Simulation summary

Within HSE06, Co9FeO20 in P-1, #2 is found to have a theoretical band gap of 1.65 eV.
Cu4K2S9Sc4 in C2/m, #12 was studied in r²SCAN, where its r2SCAN gap without the coupling equals 0.84 eV.
Within SevenNet-l3i5 (machine-learned potential), AlO2Pd in P6_3/mmc, #194 is found to have a shear modulus (Hill average) of 66.20 GPa, a Young's modulus (Hill average) of 172.0 GPa, an elastic constant C11 of 243.8 GPa, an elastic constant C12 of 71.27 GPa, an elastic constant C13 of 66.25 GPa and an elastic constant C33 of 423.4 GPa.
K2RhO3 in Immm was studied in r²SCAN, where its volume equals 16.8 Å³/atom.
Pd2Pt3Hg2Bi4 in R-3m was studied in r²SCAN, where its theoretical band gap equals 0.00 eV.
GeSi3Ti2 in C222_1, #20 was studied in r²SCAN, where its shear modulus equals 115 GPa and its Young's modulus equals 271 GPa.
Within r²SCAN, a neutral barium-site vacancy (next to 3 S and 3 Se) in Ba4SSe3 in R-3m, #166 (32-atom simulation cell, with respect to the elemental phases) is found to have a formation energy of 7.75 eV.
Zn2P2S6 in R-3 was studied in r2SCAN+rVV10 and r2SCAN, where its electron Frohlich coupling equals 1.18, its electron polaron binding equals 32 meV, its electron polaron mass equals 0.42 m_e, its hole Frohlich coupling equals 1.94, its hole polaron binding equals 52 meV and its hole polaron mass equals 1.4 m_e.